1. InGaSe2 (space group Cm): PBE+D3(BJ) unit cell volume 431.3 Å³, number of formula units Z 4
2. LiC₂O₂ (space group C2/m, no. 12): DFT-r2SCAN volume of the conventional unit cell 218.3 Å³, number of formula units Z 4
3. Pb₃Mg₂S₃Se₂ (space group R-3m, no. 166): PET-MAD-S 1.6 (machine-learned potential) unit cell volume (hexagonal axes, Z = 3) 723.7 Å³
4. NiMg₁₄Y (space group Amm2, no. 38): DFT-r2SCAN unit cell volume 711.0 Å³, number of atoms in the cell 32
5. Au₄CoFe (space group Pm, no. 6): EAM (force field) (remark: doubtful: it relaxed to a cell whose proportions differ from the given one's by over 8%) unit cell volume (Z = 1) 90.21 Å³
6. C14 Laves phase Fe₂Ti: SevenNet-l3i5 (machine-learned potential) unit-cell volume 150.2 Å³, number of atoms in the cell 12
7. Nb6HgIn (space group Pm-3): DFT-PBEsol unit cell volume 144.3 Å³, number of formula units Z 1
8. Ni₂Ti₄O (space group Fd-3m, no. 227): DFT-r2SCAN unit cell volume 1436 Å³, number of formula units Z 16, volume per atom 12.82 Å³
9. Mo₂CaO₇ (space group Cmme, no. 67): DFT-r2SCAN cell volume V (40 atoms) 630.0 Å³, volume per atom 15.75 Å³
10. BiLiO₃ (space group R-3c, no. 167): DFT-PBEsol cell volume V (hexagonal axes, Z = 6) 359.8 Å³
11. WHfSnS₆ (space group P3m1, no. 156): r2SCAN+rVV10 conventional cell volume 189.3 Å³, number of formula units Z 1
12. rhombohedral Sn₂K₂O₃: DFT-HSE06 unit cell volume (hexagonal axes, Z = 3) 453.6 Å³
13. KCo4P3 (space group P4/mmm): DFT-r2SCAN unit cell volume (Z = 1) 119.8 Å³, volume per atom 14.98 Å³
14. zircon-type CrCaO₄: DFT-r2SCAN unit cell volume (Z = 4) 326.6 Å³
15. CaCuP (space group P63/mmc): DFT-PBEsol unit cell volume 107.4 Å³, number of formula units Z 2, volume per atom 17.90 Å³
16. Nb₂WZrHfN₅ (space group Imm2, no. 44): SevenNet-l3i5 (machine-learned potential) volume of the unit cell (20 atoms) 226.2 Å³, volume per atom 11.31 Å³
17. Al₂Mg (space group Fd-3m, no. 227): SCAN volume of the conventional unit cell 444.3 Å³, number of atoms in the cell 24
18. Fe4Co3Ni (space group P4/mmm): EAM (force field) cell volume V 91.29 Å³, number of atoms in the cell 8, volume per atom 11.41 Å³
19. Al₄YSr (space group I-4m2, no. 119): MS-B86bl cell volume V 301.9 Å³, number of atoms in the cell 12, volume per atom 25.16 Å³
20. Cu (space group Fm-3m): DFT-HSE06 cell volume (4 atoms) 47.75 Å³
21. A15 PtMo₃: DFT-r2SCAN unit cell volume 124.2 Å³, number of atoms in the cell 8
22. In₃Cu₄Au (space group Pmm2, no. 25): HISS+SOC volume of the conventional unit cell 147.6 Å³, number of formula units Z 1
23. RhZrAs (space group Pnma, no. 62): DFT-r2SCAN unit-cell volume 198.1 Å³, number of formula units Z 4
24. Zn₂Ir₂NiGe₂ (space group P4/mmm, no. 123): DFT-r2SCAN conventional cell volume (7 atoms) 99.47 Å³